First-principles data

TlNdTe2 (space group R-3m, No. 166) by r2SCAN+rVV10 => volume of the conventional unit cell (hexagonal axes) 430.4 Å³, number of formula units Z 3
RbPbH2 (space group C2, No. 5) by PBEsol => unit cell volume (Z = 4) 461.2 Å³
ScCuAl5 (space group P4/mmm) by r2SCAN => unit cell volume (7 atoms) 115.9 Å³
Ni5Ag3 (space group Fmmm, No. 69) by EAM (force field) => cell volume V (Z = 4) 441.2 Å³, volume per atom 13.79 Å³
skutterudite ThOs4As12 by r2SCAN => unit cell volume (Z = 2) 627.3 Å³
K3YLu2Te6 (space group C2/m) by r2SCAN-L => unit cell volume (Z = 2) 830.3 Å³
NbNi2Ir (space group Pmmn, No. 59) by PBEsol => volume of the conventional unit cell (Z = 2) 103.2 Å³
In5GaAl2N4As4 (space group Pm) by PBEsol => volume of the unit cell 310.0 Å³, number of formula units Z 1
Cs2S3 (space group Cmc21, No. 36) by PBEsol => unit cell volume 659.1 Å³, number of formula units Z 4, volume per atom 32.95 Å³
Li3MoO4 (space group Pc, No. 7) by r2SCAN+U => unit cell volume 147.0 Å³, number of atoms in the cell 16
Au5Cu4Ge2Sb (space group P3m1, No. 156) by PBEsol => unit cell volume 196.6 Å³, number of formula units Z 1
WTaC2 (space group Pmm2, No. 25) by PBEsol => volume of the unit cell 43.09 Å³, number of formula units Z 1, volume per atom 10.77 Å³
Co2NiO3 (space group P-3m1) by PBEsol (remark: not the ground state) => unit cell volume (Z = 1) 52.44 Å³
NaNCO (space group R3m, No. 160) by LDA => volume of the unit cell (hexagonal axes, 12 atoms) 155.2 Å³
WHfMo2S8 (space group P-6m2, No. 187) by HSE06+D3(BJ) => unit-cell volume 211.6 Å³, number of atoms in the cell 12
AlBPSb (space group Pm, No. 6) by PBEsol => volume of the unit cell 152.1 Å³, number of atoms in the cell 8
K6Si2O7 (space group P21/c, No. 14) by PBEsol => unit-cell volume 505.6 Å³, number of formula units Z 2, volume per atom 16.85 Å³
C6H4N2O10Zn (space group C2/c, No. 15) by r2SCAN+rVV10 => unit cell volume 884.1 Å³, number of atoms in the cell 92, volume per atom 9.610 Å³
Zn3HgS4 (space group P3m1, No. 156) by r2SCAN => cell volume V 168.4 Å³, number of formula units Z 1
Y2ZnIn (space group Amm2) by PET-MAD-S 1.6 (machine-learned potential) => volume of the unit cell 206.6 Å³, number of atoms in the cell 8, volume per atom 25.82 Å³
ScAgNiGa (space group P63mc, No. 186) by PET-OMat-S (machine-learned potential) => unit-cell volume (Z = 2) 133.8 Å³
BiSe2 (space group C2/m) by r2SCAN+rVV10 => unit cell volume 667.7 Å³, number of atoms in the cell 24
Ta3Ti3Ge2Si (space group P-62m) by HSE06 => unit cell volume (9 atoms) 143.4 Å³
Pb7Bi4Se13 (space group C2/m, No. 12) by MS2 => volume of the conventional unit cell 1392 Å³, number of formula units Z 2, volume per atom 28.99 Å³